First-principles data

MgLaZn₂Ge₂ (P-3m1); r2SCAN meta-GGA; ρλ product along [001]: 32.85 10⁻¹⁶ Ω m²